DFT results

DFT (PBEsol) predicts that Co2NiAl (space group P4/mmm) (-3% axial strain in the [110] direction) has a lowest optical phonon at the zone centre (negative if imaginary) of 189.8 cm⁻¹.
r2SCAN meta-GGA gives TiC (space group P-6m2) a lowest optical phonon at the zone centre (negative if imaginary) of 28.80 cm⁻¹.